DFT results

NaSbF6 (sodium hexafluoroantimonate(V)) (Fm-3m, cubic), +3% uniaxial deformation along [111] / LDA (remark: doubtful) / reciprocal of the direction-averaged inverse hole effective mass 4.228 m_e
InSbO4 (indium antimonate) (P2_1/c, monoclinic) / r2SCAN+rVV10 / atomic volume 12.1 Å³/atom
Sm2Rh3Ga (R-3m) / the free ion's multiplets / free-ion μ_eff of the f ion at 300 K 1.6 μ_B
KNbO2F2 (P2_1/m, monoclinic) / r2SCAN+rVV10 / mass per unit volume 3.48 g/cc / signed distance to the hull of all other phases (positive above) 43 meV per atom / cohesive energy 5.64 eV per atom
CdZnP2S6 (R3) / r2SCAN+rVV10 / computed band gap E_g 2.47 eV
PdPtSn2 (P-3m1, trigonal) / r²SCAN / lowest optical-branch frequency at the BZ center (negative for an imaginary mode) 89.98 cm⁻¹
NiAg (I4_1/amd, tetragonal) / EAM (force field) / atomic volume 14.5 Å³/atom
RbBaIrH6 (F-43m, cubic) / r²SCAN / mass per unit volume 5.15 g/cc / signed distance to the hull of all other phases (positive above) -35 meV per atom / cohesive energy 3.28 eV per atom